orthorhombic TiFe2Pt3 (Pmmm, #47)
functional: DFT-r2SCAN
orbital-resolved DOS at E_F for Ti 3d (eV⁻¹ per Ti atom): 0.73
orbital-resolved DOS at E_F for Fe 3d (eV⁻¹ per Fe atom): 0.51
orbital-resolved DOS at E_F for Pt 5d (eV⁻¹ per Pt atom): 0.19

triclinic C14H22Cd2N6O12 (P-1, #2)
functional: r2SCAN+rVV10
elastic stiffness constant C24: -2.8 GPa
elastic stiffness constant C25: -0.3 GPa
elastic stiffness constant C26: -1.6 GPa
elastic stiffness constant C34: -4.2 GPa
elastic stiffness constant C35: -3.7 GPa
elastic stiffness constant C36: -3.5 GPa

tetragonal Cu2BeSiSe4 (I-42m, #121), at 600 K
functional: DFT-r2SCAN
κ_L,a: 3.9 W/(m·K)
b-axis lattice thermal conductivity: 3.9 W/(m·K)
lattice thermal conductivity κ_l in the c direction: 3.0 W/(m·K)

VCrPt6 (P4/mmm), +1.5% biaxial strain in the (001) plane
functional: WC
magnetization M: 0.50 μB per atom